{"compound": "tetragonal ordered Hf0.25Zr0.25Ti0.5N", "space_group": "P4mm, No. 99", "method": "TM", "electronic DOS in a window of about ±0.4 eV centered on the Fermi energy [states/eV per atom]": 0.393}
{"compound": "orthorhombic Pd-Ag compound PdAg5", "space_group": "Cmmm, No. 65", "method": "LDA", "electronic DOS in a window of about ±0.4 eV centered on the Fermi energy [states/eV per atom]": 0.279}
{"compound": "cubic Ta-Cr-Fe compound Ta2CrFe", "space_group": "Fm-3m, No. 225", "system": "nickel incorporated on the iron sublattice, substituted fraction x = 1/8", "method": "r²SCAN", "remark": "doubtful", "electronic DOS in a window of about ±0.4 eV centered on the Fermi energy [states/eV per atom]": 0.509, "spin polarization near the Fermi level [%]": 22.61, "total spin moment per cell [Bohr magnetons]": 2.201, "maximum spin magnetic moment on a single atom [Bohr magnetons]": 0.808}
{"compound": "tetragonal ordered YZrZn1.5Cd0.5", "space_group": "I4mm, No. 107", "method": "r²SCAN", "electronic DOS in a window of about ±0.4 eV centered on the Fermi energy [states/eV per atom]": 0.724, "highest Γ-point phonon frequency of the simulation cell [cm-1]": 201.5, "energy relative to the composition-weighted average of YZrZn2 and YZrCd2 in their P4/mmm forms [meV atom⁻¹]": 16.28}
{"compound": "tetragonal radium mercury arsenide (Ra2HgAs2)", "space_group": "P4/mbm, No. 127", "system": "bismuth incorporated on the arsenic sublattice, substituted fraction x = 1/12", "method": "HSE", "electronic DOS in a window of about ±0.4 eV centered on the Fermi energy [states/eV per atom]": 0.261}
{"compound": "rhombohedral Sc-Pt-Ag compound Sc4Pt3Ag", "space_group": "R-3m, No. 166", "method": "GGA-PBEsol", "electronic DOS in a window of about ±0.4 eV centered on the Fermi energy [states/eV per atom]": 0.703}
{"compound": "PtAu2Cu4", "space_group": "I4/mmm", "system": "Al substituting for Pt, 1 in 4", "method": "SOGGA", "electronic DOS in a window of about ±0.4 eV centered on the Fermi energy [states/eV per atom]": 0.344}
{"compound": "Pd2SnSe3", "space_group": "P-3", "method": "HSEsol", "electronic DOS in a window of about ±0.4 eV centered on the Fermi energy [states/eV per atom]": 0.436}
{"compound": "monoclinic lead arsenide (PbAs)", "space_group": "C2/m, No. 12", "method": "optB88-vdW", "electronic DOS in a window of about ±0.4 eV centered on the Fermi energy [states/eV per atom]": 0.220}
{"compound": "tetragonal Ba-Sr-Zn compound BaSr4Zn", "space_group": "P4/mmm, No. 123", "method": "r²SCAN", "electronic DOS in a window of about ±0.4 eV centered on the Fermi energy [states/eV per atom]": 1.144}
{"compound": "La9Co2Sn3", "space_group": "P-3m1", "system": "neutral La vacancy (13-fold site), 28-atom cell", "method": "vdW-DF3-opt1", "electronic DOS in a window of about ±0.4 eV centered on the Fermi energy [states/eV per atom]": 0.843}
{"compound": "L10 MnNi", "space_group": "P4/mmm", "method": "LDA", "electronic DOS in a window of about ±0.4 eV centered on the Fermi energy [states/eV per atom]": 1.098, "maximum spin magnetic moment on a single atom [Bohr magnetons]": 2.890}
{"compound": "trigonal GeSi5C5Sn", "space_group": "P3m1, No. 156", "system": "at p = 20 GPa", "method": "HSE", "electronic DOS in a window of about ±0.4 eV centered on the Fermi energy [states/eV per atom]": 0.097}
{"compound": "corundum-type Ti2O3", "system": "hydrogen incorporated on the oxygen sublattice, H doping level: 4.17%", "method": "r2SCAN+rVV10", "remark": "doubtful: the average over energy may be far from the value at the Fermi level itself, and can even change the other way", "electronic DOS in a window of about ±0.4 eV centered on the Fermi energy [states/eV per atom]": 0.444}
{"compound": "cubic ordered Hf0.5Zr0.5Cr2", "space_group": "F-43m, No. 216", "method": "AM05", "electronic DOS in a window of about ±0.4 eV centered on the Fermi energy [states/eV per atom]": 0.781}
{"compound": "hexagonal U-Fe-Al compound U2Fe3Al", "space_group": "P6_3/mmc, No. 194", "method": "optB86b-vdW", "remark": "doubtful", "electronic DOS in a window of about ±0.4 eV centered on the Fermi energy [states/eV per atom]": 1.570, "spin polarization near the Fermi level [%]": -21.31, "maximum spin magnetic moment on a single atom [Bohr magnetons]": 0.910}
{"compound": "HfSnS2Te2", "space_group": "P-3m1", "system": "neutral Te vacancy, 24-atom cell", "method": "rVV10", "electronic DOS in a window of about ±0.4 eV centered on the Fermi energy [states/eV per atom]": 0.390}
{"compound": "trigonal thallium technetium fluoride (Tl2TcF6)", "space_group": "P-3m1, No. 164", "system": "mercury incorporated on the thallium sublattice, substituted fraction x = 1/6", "method": "GGA-PBEsol", "remark": "doubtful: the average over energy may be far from the value at the Fermi level itself, and can even change the other way", "electronic DOS in a window of about ±0.4 eV centered on the Fermi energy [states/eV per atom]": 0.923}
{"compound": "rhombohedral Mg-Pd-Zn compound Mg4PdZn2", "space_group": "R-3m, No. 166", "method": "LDA", "electronic DOS in a window of about ±0.4 eV centered on the Fermi energy [states/eV per atom]": 0.333}
{"compound": "trigonal scandium hafnium nitride (Sc2HfN3)", "space_group": "P-3m1, No. 164", "system": "neutral vacancy on the hafnium sublattice, 24-atom simulation cell", "method": "r²SCAN", "remark": "doubtful: the average over energy may be far from the value at the Fermi level itself, and can even change the other way", "electronic DOS in a window of about ±0.4 eV centered on the Fermi energy [states/eV per atom]": 0.061}
{"compound": "tetragonal Ag-Cu compound AgCu9", "space_group": "P4/m, No. 83", "system": "neutral vacancy on the copper sublattice (next to 12 Cu), 30-atom simulation cell", "method": "HSEsol", "electronic DOS in a window of about ±0.4 eV centered on the Fermi energy [states/eV per atom]": 0.229}
{"compound": "tetragonal Ti-Cr-Mo-Co compound Ti4CrMoCo2", "space_group": "P4/mmm, No. 123", "system": "(1,1) superlattice", "method": "WC", "electronic DOS in a window of about ±0.4 eV centered on the Fermi energy [states/eV per atom]": 0.971, "spin polarization near the Fermi level [%]": -5.46, "maximum spin magnetic moment on a single atom [Bohr magnetons]": 0.415}
{"compound": "orthorhombic ordered Ti2MnRh2AuAl0.5Ga1.5", "space_group": "Fmm2, No. 42", "method": "GGA-PBEsol", "electronic DOS in a window of about ±0.4 eV centered on the Fermi energy [states/eV per atom]": 0.480, "energy relative to the composition-weighted average of Ti2MnRh2AuGa2 and Ti2MnRh2AuAl2 in their P-4m2 forms [meV atom⁻¹]": 0.280}
{"compound": "orthorhombic Cu3Al5Pt4Ta2Ti2", "space_group": "Fmm2, No. 42", "method": "GGA-PBEsol", "electronic DOS in a window of about ±0.4 eV centered on the Fermi energy [states/eV per atom]": 0.647}